crystal  symmetry  method  result  experimental value
POIBr2  P-1  hybrid DFT (HSE06)  calculated smallest direct band-gap energy Eg,dir 3.78 eV  -
wurtsalt ZnZrN2  -  DFT (r2SCAN)  calculated smallest direct band-gap energy Eg,dir 3.10 eV  -
strontium hydride  Fm-3m, no. 225  hybrid DFT (HSE06)  calculated smallest direct band-gap energy Eg,dir 4.05 eV; density 2.96 g/cm^3; formation energy ΔEcp relative to the most competing phases 19 meV atom⁻¹  SrH2 (orthorhombic, Pnma): density = 3.26 g/cm³
ScBr2Cl  C2/m, no. 12  hybrid DFT (HSE06)  calculated smallest direct band-gap energy Eg,dir 4.14 eV  -
AgI2  P-6m2  DFT-PBE  calculated smallest direct band-gap energy Eg,dir 0.28 eV  -
Rb2PtAs2  Cmcm  HSEsol  calculated smallest direct band-gap energy Eg,dir 1.26 eV; calculated band gap with SOC 1.21 eV; density 5.72 g/cm^3; formation energy ΔEcp relative to the most competing phases -40 meV atom⁻¹  -
BiRhS (bismuth rhodium sulfide)  P213, no. 198  hybrid DFT (HSE06)  calculated smallest direct band-gap energy Eg,dir 1.31 eV  -
gallium(II) sulfide  C2/m, no. 12  hybrid DFT (HSE06)  calculated smallest direct band-gap energy Eg,dir 2.21 eV  GaS (phase not stated): smallest direct gap = 3.05 eV (single crystal, 77 K)
NaCuS (sodium copper sulfide)  Pnma, no. 62  hybrid DFT (HSE06)  calculated smallest direct band-gap energy Eg,dir 1.74 eV  -
KAgSe (potassium silver selenide)  P63/mmc, no. 194  hybrid DFT (HSE06)  calculated smallest direct band-gap energy Eg,dir 1.13 eV  -
lead metaniobate  P-3, no. 147  r2SCAN+rVV10  calculated smallest direct band-gap energy Eg,dir 3.29 eV  -
BeTh(BO3)2  C2/c, no. 15  hybrid DFT (HSE06)  calculated smallest direct band-gap energy Eg,dir 7.21 eV  -
K2AgVSe4 (potassium silver vanadium selenide)  Fddd, no. 70  DFT-PBE  calculated smallest direct band-gap energy Eg,dir 1.10 eV  -
MnTi2Cl6  P-31m  r2SCAN+U  calculated smallest direct band-gap energy Eg,dir 2.18 eV  -
Cs3TlCl4  Fmm2  hybrid DFT (HSE06)  calculated smallest direct band-gap energy Eg,dir 4.97 eV  -
LiMnVO4 (lithium manganese vanadium oxide)  Cmcm, no. 63  DFT (r2SCAN)  calculated smallest direct band-gap energy Eg,dir 1.88 eV  -
rhombohedral double perovskite Sr2CrOsO6  -  r2SCAN+rVV10  calculated smallest direct band-gap energy Eg,dir 1.44 eV  -
NaNi3AlO8  P-3m1  r2SCAN+rVV10  calculated smallest direct band-gap energy Eg,dir 1.33 eV  -
CsHBrCl  Ima2, no. 46  hybrid DFT (HSE06)  calculated smallest direct band-gap energy Eg,dir 5.86 eV  -
CsInSn2S6 (cesium indium tin sulfide)  P-31m, no. 162  hybrid DFT (HSE06)  calculated smallest direct band-gap energy Eg,dir 2.77 eV  -
CrVO3 (chromium vanadium oxide)  P2/c, no. 13  r2SCAN+U  calculated smallest direct band-gap energy Eg,dir 1.11 eV  -
SnP2S6  C2  HSE06+D3  calculated smallest direct band-gap energy Eg,dir 2.23 eV; density 3.18 g/cm^3; formation energy ΔEcp relative to the most competing phases -43 meV atom⁻¹  -
RbMgVO4 (rubidium magnesium vanadium oxide)  P63, no. 173  hybrid DFT (HSE06)  calculated smallest direct band-gap energy Eg,dir 5.53 eV  -
Ag2MgSiSe4  I-42m, no. 121  r2SCAN+rVV10  calculated smallest direct band-gap energy Eg,dir 1.28 eV  -
Cs3GaTe3  P63/m  DFT (r2SCAN)  calculated smallest direct band-gap energy Eg,dir 2.32 eV  -
Mg3Ti2O7 (magnesium titanium oxide)  C2/m, no. 12  HSEsol  calculated smallest direct band-gap energy Eg,dir 4.46 eV; density 3.79 g/cm^3  -
cesium hexafluorozirconate  Fm-3m, no. 225  hybrid DFT (HSE06)  calculated smallest direct band-gap energy Eg,dir 9.40 eV  -
RbSbSe2  C2/c, no. 15  hybrid DFT (HSE06)  calculated smallest direct band-gap energy Eg,dir 2.11 eV  -
Rb2Ag(CN)2  P-1  hybrid DFT (HSE06)  calculated smallest direct band-gap energy Eg,dir 2.76 eV  -
TlAcTe2 (thallium actinium telluride)  R-3m, no. 166  optB88-vdW  calculated smallest direct band-gap energy Eg,dir 1.76 eV  -
beta-bismuth trifluoride  -  hybrid DFT (HSE06)  calculated smallest direct band-gap energy Eg,dir 6.93 eV  -
Pb2(C2O4)Cl2  C2/m, no. 12  hybrid DFT (HSE06)  calculated smallest direct band-gap energy Eg,dir 4.50 eV; calculated band gap with SOC 4.19 eV; density 5.50 g/cm^3; formation energy ΔEcp relative to the most competing phases 55 meV atom⁻¹  -